Computed values

crystal; symmetry; functional; energy above hull [meV/atom]; cohesive energy [eV/atom]; density [g/cm³]; formation energy with spin-orbit coupling [eV/atom]
CaSnTeO6; P-31c; DFT-r2SCAN; 0.0; 4.69; 5.25; -1.940
lithium tantalum oxide Li2TaO3; C2/m; DFT-r2SCAN; 103; 5.84; 7.04; -2.563
Li2SrPaF8; I-4; DFT-r2SCAN; 0.0; 5.39; 5.02; -3.859
lead ruthenium fluoride PbRuF5; C2/c; DFT-r2SCAN; 64; 4.06; 5.60; -2.077